Calculated properties

formula & symmetry & case & functional & remark & result & measured \\
\hline
Sr$_{2}$ZrSnO$_{6}$ & P2$_{1}$/c, #14 & - & hybrid DFT (HSE06) & - & computed band-gap energy 5.93 eV & - \\
cubic LaCd(111)/hexagonal Nb$_{2}$GaC(0001) & - & - & r²SCAN+rVV10 & - & work per unit area to separate the interface into two free surfaces 2.90 J/m²; shortest nearest-neighbour distance across the interface 2.93 Å; contact potential -1.10 eV & - \\
L21 TiPd$_{2}$In & - & - & RPA@r²SCAN & - & enthalpy of formation -0.64 eV/atom & - \\
KFe2Mo2O10H3 & C2/m & - & r²SCAN+U & - & ΔE$_{hull}$ 14 meV per atom; mass per unit volume 3.76 g/cm^3 & - \\
Li$_{4}$RhOsO$_{6}$ & C2, #5 & - & DFT (r2SCAN) & - & Neel temperature 14 K; mean-field transition temperature T$_{MF}$ 19 K; T$_{CW}$ -3.8 K; energy span of the magnon dispersion 4.0 meV; spin-wave velocity along the fastest direction 1.6 km s⁻¹; slowest magnon speed 0.70 km s⁻¹ & - \\
AuCuIn2Te4 & I-42m & - & WC & - & elastic tensor component C$_{44}$ 24.74 GPa; Poisson's ratio (Voigt–Reuss–Hill average) 0.345; longitudinal sound speed in the polycrystalline material 3.346 km s⁻¹; transverse sound velocity v$_{t}$ of the polycrystalline aggregate 1.628 km s⁻¹; Θ$_{D}$ (elastic) 173.5 K & - \\
SrSn$_{2}$Se$_{3}$ & P$\bar{3}$m1, #164 & - & r²SCAN+rVV10 & - & nearest-neighbour Sn–Se distance 3.02 Å; nearest-neighbour Sr–Se distance 3.09 Å & - \\
AgTaF$_{6}$ & P$\bar{3}$1c, #163 & electrons as charge carriers & HSE06 with spin–orbit coupling & The electrons are so heavy that they may hop rather than move in bands, which the calculation assumes & Seebeck coefficient α for a doping density of 1e+18/cm³ at 600 K -801 μV K⁻¹; Seebeck coefficient α for a doping density of 1e+19/cm³ at 600 K -602 μV K⁻¹; Seebeck coefficient α for a doping density of 1e+20/cm³ at 600 K -404 μV K⁻¹; Seebeck coefficient α for a doping density of 1e+21/cm³ at 600 K -206 μV K⁻¹ & - \\
IrPtSn$_{2}$ & Pmma, #51 & - & DFT (r2SCAN) & metallic, and in good metals electrons carry most of the heat & bulk/shear modulus ratio 2.83; v$_{l}$ 4.21 km s⁻¹; sound velocity v$_{T}$ (shear mode) 2.07 km s⁻¹; average elastic wave velocity v$_{m}$ 2.32 km s⁻¹; Θ$_{D}$ 255 K; minimum phonon thermal conductivity 0.63 W/m-K & - \\
Lu$_{2}$CdS$_{4}$ thiospinel & - & (111) face, outermost layer a half-occupied layer of Lu, subsurface Cd, from the bulk band edges & hybrid DFT (HSE06) & - & conduction band minimum below the vacuum level 3.10 eV & - \\
Cd$_{2}$Mg$_{4}$SOTe$_{4}$ & C2, #5 & - & DFT (PBEsol) & - & m$_{e}$* 0.15 m0 & - \\
CeRu2Ge2 & I4/mmm & - & DFT (r2SCAN) & - & CIELAB lightness 76; CIELAB a* -1; yellowness (b*) 5; C* (CIELAB color) 5 & - \\
Ba$_{4}$LaCrTi$_{4}$O$_{15}$ & Cmmm, #65 & - & r²SCAN+U shifted to the HSE06 gap & - & refractive index n (λ → ∞) 2.27; electronic part of the relative permittivity (ε$_{el}$) 5.16; n at 589 nm 2.36; static electronic birefringence 0.023; optical birefringence at 589 nm 0.034; constringence 17 & - \\
Zr$_{7}$Bi$_{2}$ & P$\bar{6}$2m, #189 & - & DFT (r2SCAN) & - & N(E$_{F}$) including spin-orbit coupling 0.72 per eV per atom & - \\
Sn$_{3}$TeS$_{2}$Se$_{3}$ & P3m1, #156 & lattice parameters set to Pt$_{3}$TeS$_{2}$Se$_{3}$ values & MGGAC & - & DOS within ~0.2 eV of E$_{F}$ 0.070 states/eV per atom & - \\
Hf$_{3}$S$_{3}$Se$_{2}$Te & P3m1, #156 & ε$_{biax}$ = +0.75% in the (0001) plane & MS0 & - & DOS within ~0.2 eV of E$_{F}$ 0.171 states/eV per atom & - \\
LaYPt$_{2}$ & Amm2, #38 & - & DFT (r2SCAN) & - & nearest-neighbour La–Pt distance 2.93 Å; Pt–Pt nearest-neighbor distance 2.97 Å; nearest-neighbour Y–Pt distance 3.00 Å & - \\
RbK4CuBi2 & R-3m & - & PBEsol+D3 & - & elastic tensor component C$_{44}$ -1.79 GPa & - \\
InF & P4/nmm, #129 & - & r²SCAN+rVV10 & - & exfoliation energy per unit area 28.9 meV/Å^2; E$_{exf}$ per atom 109 meV per atom; ionisation energy of the monolayer 5.41 eV; monolayer EA 2.93 eV & - \\
chalcopyrite AgGaTe$_{2}$ & - & ε$_{biax}$ = -3% in the (110) plane & hybrid DFT (HSE06) & - & lowest Γ-point phonon frequency excluding acoustic modes (imaginary reported as negative) 27.39 1/cm & - \\
beta-FeB & Pnma & - & BEEF-vdW, with its ensemble's spread & - & enthalpy of formation -0.32 eV/atom & formation enthalpy = -70 kJ/mol (approximate value) \\
hexagonal PdTe(0001)/hexagonal Nb$_{3}$Te$_{4}$(10$\bar{1}$0) & - & - & r²SCAN+rVV10 & - & work per unit area to separate the interface into two free surfaces 0.853 J/m²; shortest nearest-neighbour distance across the interface 2.58 Å; contact potential 1.05 eV & - \\
C$_{20}$H$_{8}$CoN$_{6}$S$_{8}$ & P$\bar{1}$, #2 & - & r²SCAN+rVV10 & - & m$_{e}$* 12.00 m0 & - \\
TiAgIn$_{2}$ & P4/mmm, #123 & - & DFT (r2SCAN) & - & logarithmic volume derivative of the magnetic moment 3.25; bulk modulus −V(∂P/∂V) 87.4 GPa & - \\